First-principles data

At the r2SCAN level, Ba3SrTi4O12 in I4mm shows a crystal density of 5.77 g cm⁻³.
According to r2SCAN, In2GaPAs2 in P3m1 has a crystal density of 5.178 g cm⁻³, an average distance from each atom to its closest neighbor of 2.513 angstrom, a cell length a of 4.168 angstrom, a unit-cell parameter c of 10.24 angstrom and an average As-site bond length (4 nearest neighbors) of 2.556 angstrom.
At the r2SCAN+rVV10 level, La3CuGeSe7 in P63 shows a crystal density of 6.00 g cm⁻³, a signed distance to the hull of all other phases (positive above) of -48 meV atom⁻¹ and a cohesion energy of 4.96 eV per atom.
According to r2SCAN, Nb5AlSn2 in I4/mcm has a crystal density of 8.19 g cm⁻³, a signed distance to the hull of all other phases (positive above) of -29 meV atom⁻¹, a cohesion energy of 5.57 eV per atom and a DOS at the Fermi level of 0.57 per eV per atom.
At the r2SCAN+rVV10 level, LaMg2MnP3 in P63/mmc shows a crystal density of 3.48 g cm⁻³ and a cohesion energy of 4.11 eV per atom.
At the r2SCAN level, TiMoAl2Si2 in Pmma shows a crystal density of 4.82 g cm⁻³, a signed distance to the hull of all other phases (positive above) of 151 meV atom⁻¹, a cohesion energy of 4.83 eV per atom and a DOS at the Fermi level of 0.51 per eV per atom.
At the r2SCAN level, Zr2NiOsSb2 in P-4m2 shows a crystal density of 9.25 g cm⁻³, a signed distance to the hull of all other phases (positive above) of -86 meV atom⁻¹ and a cohesion energy of 5.62 eV per atom.
At the r2SCAN level, GaAl2Sb3 in Cc shows a crystal density of 4.62 g cm⁻³, a signed distance to the hull of all other phases (positive above) of 3 meV atom⁻¹ and a cohesion energy of 3.20 eV per atom.